Compound & Space group & Theory & Formation energy [eV/atom] \\
\hline
InGaPSb & P2221 & r2SCAN meta-GGA & -0.3 \\